{"formula": "orthorhombic Au5Co", "sg": "Cmmm", "case": "constrained to the Ir5Co lattice", "xc": "PBEsol", "mean distance to the nearest neighbour [Å]": 2.633, "mean distance from the Au site to its 12 nearest neighbours [Å]": 2.677}
{"formula": "rhombohedral Pt3RhSb8", "sg": "R-3", "case": "(0001) facet, 11.1 Å thick", "xc": "r2SCAN", "mean distance to the nearest neighbour [Å]": 2.673, "distance between the film's outermost nuclei [Å]": 9.606, "shortest distance between two atoms [Å]": 2.640}
{"formula": "Sc2Se2Te", "sg": "Immm", "case": "on the lattice of Y2Se2Te", "xc": "r2SCAN", "mean distance to the nearest neighbour [Å]": 2.810, "mean distance from the Sc site to its 6 nearest neighbours [Å]": 2.897}
{"formula": "tetragonal ordered Ba0.5Sr0.5MgSi", "sg": "P4mm", "case": "-3.6% axial strain along [100] at fixed cross-section", "xc": "r2SCAN", "mean distance to the nearest neighbour [Å]": 2.941, "shortest distance from Si to its first shell of neighbours [Å]": 2.731, "longest distance from Si to its first shell of neighbours [Å]": 2.822}
{"formula": "CaNbO3", "sg": "Pnma", "case": "(100) surface, 8.5 Å film", "xc": "r2SCAN", "mean distance to the nearest neighbour [Å]": 2.039, "distance between the film's outermost nuclei [Å]": 7.471, "shortest distance between two atoms [Å]": 1.849}
{"formula": "SnGeSSe", "sg": "Pm", "case": "+1.5% shear strain between [100] and [001]", "xc": "r²SCAN+rVV10", "mean distance to the nearest neighbour [Å]": 2.565, "shortest distance from Se to its first shell of neighbours [Å]": 2.558, "longest distance from Se to its first shell of neighbours [Å]": 3.455}
{"formula": "orthorhombic ordered Cs0.25K0.75Cl", "sg": "Cmmm", "case": "(010) biaxial strain, ε_∥ = +4.5%, ε_⊥ = 0", "xc": "HSE06", "mean distance to the nearest neighbour [Å]": 3.241, "shortest distance from Cl to its first shell of neighbours [Å]": 3.148, "longest distance from Cl to its first shell of neighbours [Å]": 3.520}
{"formula": "trigonal Hf3Pt2SSe9", "sg": "P3m1", "case": "+1% axial strain along [1-100] at fixed cross-section", "xc": "r²SCAN+rVV10", "mean distance to the nearest neighbour [Å]": 2.590, "shortest distance from Hf to its first shell of neighbours [Å]": 2.552, "longest distance from Hf to its first shell of neighbours [Å]": 2.686}